Calculated properties

Q: What does DFT-r2SCAN give for ScRh2Ga (P4/mmm)?
A: The λ_dip (reflectance) is 530 nm and the reflectivity at the dip is 48 %.

Task: estimate the DFT-r2SCAN result for CuAuGe (P4/nmm).
Answer: λ_dip (reflectance) 650 nm and reflectivity at the dip 68 %

Q: What does DFT-r2SCAN give for LaZr4N6 (Cmcm)?
A: The λ_dip (reflectance) is 740 nm and the reflectivity at the dip is 11 %.

Task: estimate the DFT-r2SCAN result for AgAl2 (P-3m1).
Answer: λ_dip (reflectance) 550 nm and reflectivity at the dip 75 %

Task: estimate the DFT-r2SCAN result for Mg8Pt2Ag (Imm2).
Answer: λ_dip (reflectance) 660 nm and reflectivity at the dip 71 %

Task: estimate the DFT-r2SCAN result for LuPdIn (P-62m).
Answer: λ_dip (reflectance) 550 nm and reflectivity at the dip 49 %

Q: What does r2SCAN+rVV10 give for Hf4AsTe5 (C2/m)?
A: The λ_dip (reflectance) is 390 nm and the reflectivity at the dip is 29 %.

Task: estimate the DFT-r2SCAN result for SrCo2Al9 (P6/mmm).
Answer: λ_dip (reflectance) 410 nm and reflectivity at the dip 55 %